First-principles data

MoTiN$_2$ [No. 156]
functional: WC
total spin moment: 0.00 μB/formula unit

CuCdO$_2$ [No. 122]
functional: HSE06
remark: another spin order may be lower
total spin moment: 1.00 μB/formula unit

KNa2NiF5 [P4/mbm]
functional: r2SCAN
remark: another spin order may be lower
total spin moment: 2.00 μB/formula unit

Mo$_2$GaFeMg$_2$O$_8$ [No. 51]
functional: r2SCAN+U
total spin moment: 0.00 μB/formula unit

Re$_2$CrBa$_4$O$_{12}$ [No. 166]
functional: r2SCAN
remark: another spin order may be lower
total spin moment: 1.99 μB/formula unit

HgRu$_2$Y$_3$ [No. 164]
functional: r2SCAN+rVV10
total spin moment: 0.00 μB/formula unit

Fe$_2$TeSe$_6$ [No. 136]
functional: optB88-vdW
remark: another spin order may be lower
total spin moment: 4.58 μB/formula unit

LiCo2Se2 [I4/mmm]
functional: r2SCAN
total spin moment: 0.00 μB/formula unit

Ni$_5$Sc [No. 191]
functional: WC
total spin moment: 1.28 μB/formula unit

Mn$_3$Zn$_3$Se$_2$Te$_4$ [No. 156]
functional: PBEsol
remark: another spin order may be lower
total spin moment: 14.61 μB/formula unit

Mo$_3$Ni$_2$O$_8$ [No. 186]
functional: r2SCAN+rVV10
remark: in its own antiferromagnetic order
total spin moment: 0.00 μB/formula unit

Al$_{10}$Ga$_3$O$_{17}$ [No. 12]
functional: r2SCAN
total spin moment: 0.00 μB/formula unit

PdFe$_2$S$_4$ [No. 15]
functional: r2SCAN+rVV10
total spin moment: 0.00 μB/formula unit

TlPbVS4 [I222]
functional: PBE
total spin moment: 0.00 μB/formula unit

GaNiTlF$_6$ [No. 149]
functional: PBEsol+SOC
remark: another spin order may be lower
total spin moment: 2.00 μB/formula unit

PtCo$_3$Ca$_2$ [No. 166]
functional: HSE06
remark: doubtful: the run may have ended in a false, metastable or unconverged electronic or spin state; another spin order may be lower
total spin moment: 5.20 μB/formula unit

Na2SnSe2 [P2/c]
functional: r2SCAN
total spin moment: 0.00 μB/formula unit

rhombohedral NiF3 [R-3c]
functional: rMS-RPBEl
total spin moment: 1.0 μB/formula unit

Na3LiCr2O6 [C2/m]
functional: PBE+U
remark: another spin order may be lower
total spin moment: 4.00 μB/formula unit

NiPd$_3$Fe$_3$Mn [No. 25]
functional: PBEsol
remark: another spin order may be lower
total spin moment: 13.73 μB/formula unit

CsMnF6 [R-3m]
functional: MS2
remark: another spin order may be lower
total spin moment: 2.00 μB/formula unit

Al$_2$Fe$_5$ [No. 166]
functional: HSE06
total spin moment: 13.27 μB/formula unit

Cs2TlGaTe4 [I-42m]
functional: r2SCAN
total spin moment: 0.00 μB/formula unit

MnMgO$_3$ [No. 148]
functional: PBE
total spin moment: 0.00 μB/formula unit

PdRb$_2$I$_2$Br$_4$ [No. 139]
functional: r2SCAN+rVV10
total spin moment: 0.00 μB/formula unit

NdB3O6 [C2/c]
functional: BEEF-vdW
remark: other calculations of this phase find no net moment
total spin moment: 3.0 μB/formula unit

Ga$_3$AuBa [No. 107]
functional: r2SCAN
total spin moment: 0.00 μB/formula unit